First-principles data

In$_{3}$NPAs in P3m1 | PBE+D3(BJ) | unit-cell volume (Z = 1): 139.7 Å³ | volume per atom: 23.29 Å³
Cd$_{30}$SnSe$_{21}$S$_{11}$ in Cm | r²SCAN | volume of the unit cell (126 atoms): 3489 Å³
Ba$_{2}$ZnP$_{2}$ in Ibam | HSE | unit cell volume: 572.4 Å³ | number of formula units Z: 4
KSe$_{8}$ in I$\bar{4}$m2 | rev-vdW-DF2 (remark: doubtful: it relaxed to a cell whose proportions differ from the given one's by over 8%) | unit cell volume (18 atoms): 601.4 Å³
Pb$_{2}$TaS$_{2}$ in R$\bar{3}$m | vdW-DF-cx | volume of the unit cell (hexagonal axes): 689.7 Å³ | number of atoms in the cell: 30
CuAlSn$_{2}$As$_{4}$ in I$\bar{4}$ | r²SCAN | unit cell volume (16 atoms): 396.8 Å³ | volume per atom: 24.80 Å³
CoPtFe2 in P2/m | MACE-MPA-0 (machine-learned potential) | unit cell volume: 51.69 Å³ | number of formula units Z: 1 | volume per atom: 12.92 Å³
RaBaGe in Pnma | HSE | cell volume V: 497.3 Å³ | number of atoms in the cell: 12
Pb$_{5}$SnTe$_{6}$ in C2/m | rev-vdW-DF2 | unit cell volume (Z = 2): 850.2 Å³
KSH in P2$_{1}$/m | HSEsol | unit cell volume (Z = 2): 135.2 Å³ | volume per atom: 22.54 Å³
Sc$_{2}$GeSiO$_{7}$ in Cm | rigid-ion Morse (force field) | volume of the unit cell: 266.9 Å³ | number of formula units Z: 2 | volume per atom: 12.13 Å³
Hf$_{4}$AlC$_{2}$Se in P$\bar{6}$m2 | r²SCAN | cell volume (Z = 1): 129.7 Å³
2H-AgAlO$_{2}$ | r²SCAN | volume of the conventional unit cell: 88.05 Å³ | number of formula units Z: 2
Cd4TeSe2S in I-42m | r2SCAN+rVV10 | volume of the unit cell (16 atoms): 462.6 Å³
HfZr$_{2}$S$_{6}$ in R$\bar{3}$ | PET-OMat-S+D3(BJ) (machine-learned potential) | unit cell volume (hexagonal axes, Z = 3): 586.2 Å³ | volume per atom: 21.71 Å³
Fr$_{6}$Po$_{2}$O in P$\bar{3}$m1 | r2SCAN+rVV10 | volume of the conventional unit cell (9 atoms): 410.5 Å³